First-principles data

HSE06 gives rhombohedral Y2TeH4 (R-3m, rhombohedral) a lowest optical phonon at the zone centre (negative if imaginary) of 109.3 cm⁻¹.
rVV10 gives InGa3Te3Se (P3m1) (+1.5% biaxial strain in the (0001) plane, other dimensions held) a lowest optical phonon at the zone centre (negative if imaginary) of 15.12 cm⁻¹.
r²SCAN predicts that Zn2OSe (P3m1) (at 1 GPa) has a lowest optical phonon at the zone centre (negative if imaginary) of 56.76 cm⁻¹.
LDA gives NaCl-type strontium oxide (-0.8% biaxial strain parallel to (001)) a lowest optical phonon at the zone centre (negative if imaginary) of 202.5 cm⁻¹, a mean electronic relative permittivity of 3.880, a long-wavelength refractive index (mean over directions) of 1.970 and a birefringence (extraordinary less ordinary index) of -0.003. In experiments on unstrained SrO (Fm-3m), the refractive index is 1.87 (at 589.3 nm, 293 K). In experiments on unstrained SrO (rock-salt, Fm-3m), the electronic permittivity is 3.45.
HISS gives tetragonal Sc2AuIn (P4/mmm, tetragonal) (2 GPa) a lowest optical phonon at the zone centre (negative if imaginary) of 74.33 cm⁻¹.
PET-OMat-S (machine-learned potential) gives Al3P2As (P-4m2) a lowest optical phonon at the zone centre (negative if imaginary) of 71.45 cm⁻¹, a mean lattice thermal conductivity at 300 K of 40.15 W/(m K), a lattice thermal conductivity across the c axis at 300 K of 46.90 W/(m K), a lattice thermal conductivity along the c axis at 300 K of 26.63 W/(m K) and a mean lattice thermal conductivity at 300 K with a single isotope of each element of 40.15 W/(m K).
PBEsol predicts that tetragonal FePtNi (I4mm, tetragonal) ((110)-plane biaxial strain: +2.4%, cell clamped out of plane) has a lowest optical phonon at the zone centre (negative if imaginary) of 112.7 cm⁻¹.
r²SCAN gives rhombohedral ordered Mg0.8Hg0.2Te (R3m, rhombohedral) a lowest optical phonon at the zone centre (negative if imaginary) of 19.65 cm⁻¹.
r²SCAN predicts that orthorhombic scandium disilicide (ScSi2) (Cmcm, orthorhombic) has a lowest optical phonon at the zone centre (negative if imaginary) of 158.8 cm⁻¹.
HSE06 gives cubic ZrFeRhGa (F-43m, cubic) (-0.75% biaxial strain parallel to (001)) a lowest optical phonon at the zone centre (negative if imaginary) of 193.1 cm⁻¹.
SOGGA11 gives tetragonal CdBiO2I (I4mm, tetragonal) a lowest optical phonon at the zone centre (negative if imaginary) of 34.13 cm⁻¹.
PBEsol gives L12 CoPt3 ((001)-plane biaxial strain: +3%, cell clamped out of plane) a lowest optical phonon at the zone centre (negative if imaginary) of 96.39 cm⁻¹.
r²SCAN gives trigonal Sn4Ge7Si (P3m1, trigonal) a lowest optical phonon at the zone centre (negative if imaginary) of 29.51 cm⁻¹.
HSE06 gives hexagonal YZr2Al6 (P6/mmm, hexagonal) a lowest optical phonon at the zone centre (negative if imaginary) of 132.0 cm⁻¹.
r²SCAN gives trigonal In2GaAsSb2 (P3m1, trigonal) (-1.5% biaxial strain parallel to (0001)) a lowest optical phonon at the zone centre (negative if imaginary) of 25.06 cm⁻¹.
HSE06 predicts that RbK5P2 (P3m1) (-0.75% biaxial strain in the (0001) plane) has a lowest optical phonon at the zone centre (negative if imaginary) of 52.45 cm⁻¹.
PBEsol gives NaPtPS4 (I4/mcm) (at 1.5 GPa) a lowest optical phonon at the zone centre (negative if imaginary) of 56.09 cm⁻¹, a mean electronic relative permittivity of 6.127 and a long-wavelength refractive index (mean over directions) of 2.475.
PET-MAD-S 1.6 (machine-learned potential) predicts that HgCd2S2Te (P3m1) has a lowest optical phonon at the zone centre (negative if imaginary) of 16.48 cm⁻¹.
PET-OMat-S+D3(BJ) (machine-learned potential) predicts that Cd3ZnSe4 (R3m) has a lowest optical phonon at the zone centre (negative if imaginary) of 26.57 cm⁻¹.
PBEsol gives orthorhombic Zn2ZrO4 (Pbam, orthorhombic) a lowest optical phonon at the zone centre (negative if imaginary) of 57.03 cm⁻¹, a mean electronic relative permittivity of 4.849, a mean lattice thermal conductivity at 300 K of 7.923 W/(m K), a mean lattice thermal conductivity at 300 K with a single isotope of each element of 8.049 W/(m K) and a long-wavelength refractive index (mean over directions) of 2.202.
r²SCAN predicts that trigonal InGa5P3Sb3 (P3m1, trigonal) (-3% biaxial strain parallel to (11-20)) has a lowest optical phonon at the zone centre (negative if imaginary) of 24.89 cm⁻¹.
HISS gives V5Ni (P2/m) a lowest optical phonon at the zone centre (negative if imaginary) of 158.7 cm⁻¹.
PET-OMat-S (machine-learned potential) gives tetragonal W3Si4 (I4/mmm, tetragonal) ([110], [001] shear strain component = +1.12%) a lowest optical phonon at the zone centre (negative if imaginary) of 116.0 cm⁻¹.
Stillinger-Weber (force field) gives trigonal Zn2Hg2SeTe3 (P3m1, trigonal) (-1.6% biaxial strain parallel to (10-10)) a lowest optical phonon at the zone centre (negative if imaginary) of 31.41 cm⁻¹.
PET-OMAD-S (machine-learned potential) predicts that NaSr2LiCl6 (R3) has a lowest optical phonon at the zone centre (negative if imaginary) of 74.45 cm⁻¹.
r²SCAN gives tetragonal USAs (P4/nmm, tetragonal) (remark: doubtful) a lowest optical phonon at the zone centre (negative if imaginary) of 57.93 cm⁻¹.
MACE-MPA-0 (machine-learned potential) predicts that monoclinic Ru3Co4Ni (Pm, monoclinic) has a lowest optical phonon at the zone centre (negative if imaginary) of 94.68 cm⁻¹.
r²SCAN gives trigonal NbTi3Sb2P2 (P3m1, trigonal) a lowest optical phonon at the zone centre (negative if imaginary) of 97.69 cm⁻¹.
r²SCAN predicts that monoclinic silver plumbite (Ag2PbO2) (C2/c, monoclinic) (-2.4% biaxial strain parallel to (010)) has a lowest optical phonon at the zone centre (negative if imaginary) of 33.95 cm⁻¹, a mean electronic relative permittivity of 6.883 and a long-wavelength refractive index (mean over directions) of 2.624.
HSEsol gives Ru2CoSi (F-43m) a lowest optical phonon at the zone centre (negative if imaginary) of 224.3 cm⁻¹.
EAM (force field) gives tetragonal TiTaCu (P4/nmm, tetragonal) (6 GPa) a lowest optical phonon at the zone centre (negative if imaginary) of 95.21 cm⁻¹.
PET-OMat-S (machine-learned potential) gives rhombohedral EuOH (R-3m, rhombohedral) a lowest optical phonon at the zone centre (negative if imaginary) of 93.65 cm⁻¹.